Simulation summary

* Cs4RbCuO2Te [P4/mmm], +2.25% shear strain between [110] and [001]: GW (G₀W₀@r²SCAN) calculated direct gap Eg,dir 1.725 eV
* Br2CdO2PbSr [Cm]: r²SCAN ratio of bulk to shear moduli (K/G) 2.17, longitudinal sound velocity 3.24 km/s, transverse elastic wave velocity vt 1.73 km/s, Debye sound velocity vD 1.93 km/s, Debye temperature 202 K, κph,min 0.46 W/mK
* r-BN, CB electrons: HSE06 + spin-orbit coupling thermopower at 600 K for a doping level of 1e+18 cm⁻³ -646 μV K⁻¹, thermopower at 600 K for a doping level of 1e+19 cm⁻³ -448 μV K⁻¹, thermopower at 600 K for a doping level of 1e+20 cm⁻³ -255 μV K⁻¹, thermopower at 600 K for a doping level of 1e+21 cm⁻³ -97 μV K⁻¹
* TiRu(100) on InSb(100): r²SCAN+rVV10 (remark: this method failed a lab check: work of separation) work of separation (WoS) 3.14 J/m2